compound & symmetry & case & theory & remark & result \\
\hline
Ni$_{5}$Cu & P$\bar{6}$m2, no. 187 & (0001) in-plane biaxial strain of +1.5% & DFT-HSE06 & - & density of electronic states g(E) within roughly 0.2 eV on either side of the Fermi level 0.303 states/eV per atom; spin polarization near the Fermi level -24.90 %; largest atomic spin magnetic moment 1.059 μB \\
ordered Mg$_{0.5}$Zn$_{0.5}$Se & Pmn2$_{1}$, no. 31 & - & DFT-r2SCAN & signs depend on the cell's orientation & second-order nonlinear coefficient d$_{31}$ -10.8 pm/V; second-order nonlinear coefficient d$_{32}$ 9.33 pm/V; second-order nonlinear coefficient d$_{33}$ -0.49 pm/V \\
La3ZnAlS7 & P63 & Mg on Al's site & r²SCAN with HSE06 band edges & - & emission linewidth at 300 K for electron capture by the 0 charge state 0.41 eV \\
TaIrB & Pmma, no. 51 & - & DFT-r2SCAN & - & intraband plasma frequency 3.08 eV; root-mean-square Fermi velocity 3.52 ×10⁵ m/s; figure of merit ρ$_{0λ}$ 21.7 ×10⁻¹⁶ Ω m²; minimum plasma frequency 1.73 eV; maximum plasma energy ħω_p 4.48 eV; figure of merit ρλ along the optimal transport axis 12.1 ×10⁻¹⁶ Ω m² \\
Ba$_{2}$In$_{2}$O$_{5}$ & Ima2, no. 46 & N atom occupying an O lattice site, Wyckoff site 4b, x = 0.25, y = 0.63, z = 0.37, growth conditions minimizing the defect formation energy & r²SCAN with HSE06 band edges & - & ΔH$_{f}$ (E$_{F}$ = E$_{VBM}$ + E$_{g}$/2) 2.70 eV \\
Ca$_{2}$AuBi & P4/mmm, no. 123 & - & r²SCAN+rVV10 & - & intraband plasma frequency 6.02 eV; root-mean-square Fermi velocity 9.95 ×10⁵ m/s; figure of merit ρ$_{0λ}$ 14.0 ×10⁻¹⁶ Ω m²; minimum plasma frequency 2.97 eV; maximum plasma energy ħω_p 7.06 eV; figure of merit ρλ along the optimal transport axis 10.3 ×10⁻¹⁶ Ω m² \\
CaTa$_{2}$O$_{6}$ & C2/m, no. 12 & electrons in the conduction band & r²SCAN + spin-orbit coupling & - & S at carrier concentration 1e+18 cm⁻³ and T = 300 K -577 μV K⁻¹; S at carrier concentration 1e+19 cm⁻³ and T = 300 K -380 μV K⁻¹; S at carrier concentration 1e+20 cm⁻³ and T = 300 K -195 μV K⁻¹; S at carrier concentration 1e+21 cm⁻³ and T = 300 K -98 μV K⁻¹ \\
La$_{2}$Mg$_{6}$Ag & C2/m, no. 12 & - & DFT-r2SCAN & - & elastic tensor component C$_{44}$ 17.4 GPa; elastic tensor component C$_{55}$ 22.6 GPa; elastic tensor component C$_{66}$ 26.4 GPa; elastic tensor component C$_{15}$ -9.3 GPa; elastic tensor component C$_{25}$ 10.6 GPa; elastic tensor component C$_{35}$ -0.9 GPa \\
Mg$_{3}$CoCl$_{8}$ & R$\bar{3}$m, no. 166 & - & r²SCAN+U+rVV10 & - & in-plane (ab) hole effective mass 2.0 m₀; hole effective mass along the c axis 2.6 m₀ \\
Ca$_{2}$PaScP$_{4}$ & P2/m, no. 10 & - & DFT-r2SCAN & - & E above hull 26 meV atom⁻¹; atomisation energy per atom 5.02 eV/atom; density 4.36 g/cm^3; SOC-corrected formation energy -1.519 eV/atom \\
Li$_{2}$ScNpSe$_{4}$ & P2/m, no. 10 & - & DFT-r2SCAN & - & m*$_{h}$,b 0.25 m₀; hole mass m$_{h}$ at 12 degrees from [101] 2.8 m₀; hole mass m$_{h}$ at 13 degrees from [10$\bar{1}$] 12 m₀ \\
Sc$_{3}$ZrSn$_{2}$ & P$\bar{4}$m2, no. 115 & - & DFT-r2SCAN & - & minimum scandium–tin bond distance d$_{min}$ 3.00 Å; minimum scandium–zirconium bond distance d$_{min}$ 3.01 Å \\
diamond-cubic Ge & Fd$\bar{3}$m, no. 227 & vacancy & DFT-HSE06 & - & acceptor ionization energy (0/-) 0.17 eV; (0/-) charge transition level below the CBM 0.58 eV; (-/2-) charge transition level above the VBM 0.33 eV; (-/2-) charge transition level below the CBM 0.42 eV; (2-/3-) charge transition level above the VBM 0.58 eV; (2-/3-) charge transition level below the CBM 0.17 eV \\
Ba$_{2}$ZnN$_{2}$ (110) (I4/mmm) with a Ta (110) (Im$\bar{3}$m) overlayer & - & - & r²SCAN+rVV10 with HSE06 band edges & this method failed a lab check: a barrier's change between two metals on one substrate & barrier height Φ$_{Bn}$ -0.119 eV; barrier height Φ$_{Bp}$ 1.30 eV \\
Y$_{2}$TiO$_{2}$N$_{2}$ & R3m, no. 160 & - & DFT-r2SCAN & - & net spin moment 0.00 μB per atom \\
LaZn$_{3}$As$_{3}$ & Ama2, no. 40 & - & DFT-r2SCAN & - & minimum zinc–arsenic bond distance d$_{min}$ 2.40 Å; minimum lanthanum–arsenic bond distance d$_{min}$ 3.03 Å \\